Q: What does r2SCAN+rVV10 give for ordered Y<sub>2</sub>BiSb<sub>0.5</sub>As<sub>0.5</sub> (P2/m, #10)?
A: The Fermi-level density of states g(E<sub>F</sub>) in the presence of SOC is 0.14 per eV per atom.

Task: estimate the r2SCAN result for AuCu<sub>7</sub> (Fm-3m, #225).
Answer: Fermi-level density of states g(E<sub>F</sub>) in the presence of SOC 0.28 per eV per atom

Q: What does r2SCAN+rVV10 give for Tl<sub>5</sub>AuSb<sub>2</sub> (R-3m, #166)?
A: The Fermi-level density of states g(E<sub>F</sub>) in the presence of SOC is 0.42 per eV per atom.

Task: estimate the r2SCAN result for LaPt6Ge3Si (P-6m2).
Answer: Fermi-level density of states g(E<sub>F</sub>) in the presence of SOC 0.28 per eV per atom